[PBE] tetragonal barium metatitanate: unit cell volume (5 atoms) = 67.52 Å³
[r2SCAN] TiTaIr2 in P4/mmm: unit-cell volume (Z = 1) = 61.28 Å³
[PET-OMat-S+D3(BJ) (machine-learned potential)] InGa5Sb5As in P3m1: unit-cell volume = 345.9 Å³, number of atoms in the cell = 12
[RPBE] Al in Fm-3m: volume of the conventional unit cell (4 atoms) = 65.44 Å³